Formula	Space group	Functional	Result
YSc2N3	Immm, orthorhombic	r2SCAN	lowest optical phonon at the zone centre (negative if imaginary) 161.7 cm⁻¹; mean linear thermal expansion coefficient at 300 K 8.504 10⁻⁶/K; mean Grüneisen parameter at 300 K 1.904; heat capacity at constant pressure at 300 K 119.64 J/(mol K); entropy at 298.15 K 106.56 J/(mol K)
SnMgCa	P4/nmm, tetragonal	PET-OMAD-S (machine-learned potential)	lowest optical phonon at the zone centre (negative if imaginary) 79.51 cm⁻¹; mean linear thermal expansion coefficient at 300 K 20.11 10⁻⁶/K; thermal expansion coefficient across the c axis at 300 K 21.92 10⁻⁶/K; thermal expansion coefficient along the c axis at 300 K 16.47 10⁻⁶/K; mean Grüneisen parameter at 300 K 1.605; heat capacity at constant pressure at 300 K 73.41 J/(mol K)
GaCuMg2S4	I-42m, tetragonal	PET-OMAD-S (machine-learned potential)	lowest optical phonon at the zone centre (negative if imaginary) 92.74 cm⁻¹; mean linear thermal expansion coefficient at 300 K 5.875 10⁻⁶/K; mean Grüneisen parameter at 300 K 0.660; heat capacity at constant pressure at 300 K 178.08 J/(mol K); entropy at 298.15 K 225.28 J/(mol K)
ScCaSe2	P4/mmm, tetragonal	r2SCAN	lowest optical phonon at the zone centre (negative if imaginary) 94.56 cm⁻¹; mean linear thermal expansion coefficient at 300 K 15.55 10⁻⁶/K; thermal expansion coefficient across the c axis at 300 K 15.68 10⁻⁶/K; thermal expansion coefficient along the c axis at 300 K 15.28 10⁻⁶/K; mean Grüneisen parameter at 300 K 1.804; heat capacity at constant pressure at 300 K 98.20 J/(mol K)
CdCa2O3	P-3m1, trigonal	r2SCAN	lowest optical phonon at the zone centre (negative if imaginary) 111.8 cm⁻¹; mean linear thermal expansion coefficient at 300 K 11.07 10⁻⁶/K; thermal expansion coefficient across the c axis at 300 K 10.44 10⁻⁶/K; thermal expansion coefficient along the c axis at 300 K 12.32 10⁻⁶/K; mean Grüneisen parameter at 300 K 1.617; heat capacity at constant pressure at 300 K 129.42 J/(mol K)
TaMg2N3	Cmc21, orthorhombic	PBEsol	lowest optical phonon at the zone centre (negative if imaginary) 131.7 cm⁻¹; mean linear thermal expansion coefficient at 300 K 4.257 10⁻⁶/K; mean Grüneisen parameter at 300 K 0.645; heat capacity at constant pressure at 300 K 108.36 J/(mol K); entropy at 298.15 K 100.80 J/(mol K)
Ge3SnO8	P2/m, monoclinic	PBEsol	lowest optical phonon at the zone centre (negative if imaginary) 132.2 cm⁻¹; mean linear thermal expansion coefficient at 300 K 5.081 10⁻⁶/K; mean Grüneisen parameter at 300 K 1.115; heat capacity at constant pressure at 300 K 215.4 J/(mol K); entropy at 298.15 K 190.2 J/(mol K)
Hf2TiZrO8	Immm, orthorhombic	r2SCAN	lowest optical phonon at the zone centre (negative if imaginary) 65.01 cm⁻¹; mean linear thermal expansion coefficient at 300 K 4.279 10⁻⁶/K; mean Grüneisen parameter at 300 K 1.092; heat capacity at constant pressure at 300 K 229.2 J/(mol K); entropy at 298.15 K 226.8 J/(mol K)